First-principles data

| Formula | Symmetry | System | Theory | Calculated energy band gap [eV] |
|---|---|---|---|---|
| MgHfNiZn | F-43m, #216 | (110)-oriented surface, t_film = 4.4 Å | vdW-DF-cx | 0.0 |
| AuNpI6 | C2/m, #12 | - | HSE06 | 0.4 |
| Mg3HgTe4 | P-43m | at 8 GPa | HSE06 | 2.2 |
| Li8AgTa7O24 | P1, #1 | - | HSE06 | 1.5 |
| Ti3AuN | Pm-3m | +1% biaxial strain in the (001) plane | HISS | 0.0 |
| YSCl | Pmmn | - | HSE06 | 3.9 |
| Mo2O3 | R-3c, #167 | - | HSE06 | 0.0 |
| NaSi2O4(OH)·H2O | Fdd2 | - | HSE06 | 7.0 |